Compound  Space group  System  Functional  Result  experiment
Ba1 Cu1 Zn4  C2/m  -  r2SCAN  energy above hull 110 meV/atom; cohesive energy 2.08 eV/atom; states at Fermi level 0.45 per eV per atom; unenhanced Sommerfeld coefficient 6.42 mJ/(mol K²); density 6.23 g/cm³  -
keutschite (AgCu2AsS4)  -  -  r2SCAN, harmonic, at constant volume  harmonic heat capacity at 298 K by r2SCAN 183.2 J/(mol K)  -
Ga1 Lu2 Ni1  P4/mmm  -  PBEsol+DMFT  electronic heat capacity coefficient γ 6.180 mJ/(mol K²)  -
As1 Bi3 Ni18 S16  I4/mmm  -  r2SCAN  energy above hull 17 meV/atom; cohesive energy 4.12 eV/atom; states at Fermi level 0.26 per eV per atom; unenhanced Sommerfeld coefficient 23.6 mJ/(mol K²); density 6.73 g/cm³; formation energy with spin-orbit coupling -0.405 eV/atom  density 6.35 g/cm³ (arsenohauchecornite, measured specific gravity)
Gd1 Ge30 Li1 Se8 Te24  Cm  element: Li  a learned potential, harmonic, on a structure that the potential relaxed and DFT didn't  ratio of the lowest phonon gap's upper edge to its lower (1 if there is no gap) by a learned potential 1.18; zero-point energy by a learned potential 20.4 meV per atom; vibrational entropy at 298 K by a learned potential 2784 J/(mol K); mean frequency of Li's vibrations by a learned potential 207 cm⁻¹; root-mean-square displacement of Li along one axis at 298 K by a learned potential 0.210 Å  -
Ir1 Sr3  Cmcm  -  r2SCAN+rVV10  energy above hull 39 meV/atom; cohesive energy 3.50 eV/atom; states at Fermi level 0.58 per eV per atom; unenhanced Sommerfeld coefficient 5.48 mJ/(mol K²); density 5.28 g/cm³; formation energy with spin-orbit coupling -0.112 eV/atom  -
Ge1 Mn6 Zn1  P-6m2  -  PBEsol+DMFT  electronic heat capacity coefficient γ 147.04 mJ/(mol K²)  -
Al3 La1 Mn1  Pm-3m  -  r2SCAN  energy above hull 147 meV/atom; cohesive energy 3.89 eV/atom; states at Fermi level 0.27 per eV per atom; unenhanced Sommerfeld coefficient 3.15 mJ/(mol K²); density 4.51 g/cm³  -